Simulation summary

[AM05] Ti2SnC MAX phase (space group P63/mmc): conventional cell volume = 116.0 Å³, number of atoms in the cell = 8
[PET-OMAD-S (machine-learned potential)] Pd-Sn compound Pd₈Sn₃ (space group C2/m): conventional cell volume (22 atoms) = 349.6 Å³
[HSEsol] Mg-Pt-Zn-Ga compound Mg₃Pt₂ZnGa₃ (space group P-62m): conventional cell volume = 143.5 Å³, number of atoms in the cell = 9
[r²SCAN] Ag-In compound AgIn₄ (space group I4/m): conventional cell volume (Z = 2) = 239.4 Å³
[revPBE+D3(BJ)] potassium trichlorocadmate (KCdCl₃) (space group Pm-3m): conventional cell volume (5 atoms) = 143.0 Å³, volume per atom = 28.60 Å³
[r²SCAN+rVV10] C5H4O3 (space group P21/c): conventional cell volume = 452.2 Å³, number of atoms in the cell = 48
[r²SCAN] LiSc₂Mg₂Ti₂C (space group R-3m): conventional cell volume (hexagonal axes) = 459.4 Å³, number of atoms in the cell = 24
[r²SCAN+rVV10] rubidium strontium tantalum sulfide RbSrTaS₄ (space group Pnma): conventional cell volume (28 atoms) = 770.6 Å³
[r²SCAN] cesium lanthanum vanadium oxide Cs₃LaV₂O₈ (space group P-3m1): conventional cell volume (14 atoms) = 283.1 Å³
[PET-OMat-S (machine-learned potential)] Ni2AuIn3 (space group Cmmm): conventional cell volume (12 atoms) = 231.4 Å³
[HSE06] BeSiN2 (space group P-4m2): conventional cell volume = 32.92 Å³, number of atoms in the cell = 4, volume per atom = 8.230 Å³
[r²SCAN] Nb4MoO13 (space group Pm): conventional cell volume (18 atoms) = 254.7 Å³, volume per atom = 14.15 Å³
[r²SCAN+rVV10] Mg-Zn-Bi compound Mg₂ZnBi₂ (space group P3m1): conventional cell volume = 130.7 Å³, number of formula units Z = 1
[r²SCAN] lanthanum tin phosphide La₃SnP₄ (space group Pm-3m): conventional cell volume = 215.4 Å³, number of atoms in the cell = 8, volume per atom = 26.92 Å³
[r²SCAN] SrCu₂GeS₄ (space group I-42m): conventional cell volume = 326.2 Å³, number of atoms in the cell = 16, volume per atom = 20.39 Å³
[r²SCAN] Ta2V3CN4 (space group P3m1): conventional cell volume (Z = 1) = 96.20 Å³
[PET-MAD-S 1.6+D3(BJ) (machine-learned potential)] potassium silver indium chloride K₂AgInCl₆ (space group Fm-3m): conventional cell volume (Z = 4) = 1093 Å³
[PET-MAD-S 1.6 (machine-learned potential)] Ba-Mg-In compound BaMg₂In₂ (space group I4/mmm): conventional cell volume = 298.6 Å³, number of formula units Z = 2, volume per atom = 29.86 Å³
[r²SCAN] CuPtAsS₂ (space group Cmc2₁): conventional cell volume (20 atoms) = 350.0 Å³
[PBEsol] sodium lithium niobium oxide NaLiNb₂O₆ (space group R3): conventional cell volume (hexagonal axes, 30 atoms) = 340.2 Å³
[rMS-RPBEl] tetragonal strontium hafnium oxide: conventional cell volume (Z = 4) = 278.6 Å³, volume per atom = 13.93 Å³
[PBEsol] Ag-Al-Sn compound Ag₂₁Al₂Sn (space group Immm): conventional cell volume (Z = 2) = 803.2 Å³, volume per atom = 16.73 Å³
[r²SCAN+U] spinel MnIn₂O₄: conventional cell volume = 740.9 Å³, number of atoms in the cell = 56
[PET-MAD-S 1.6 (machine-learned potential)] HfPo (space group F-43m): conventional cell volume (Z = 4) = 290.7 Å³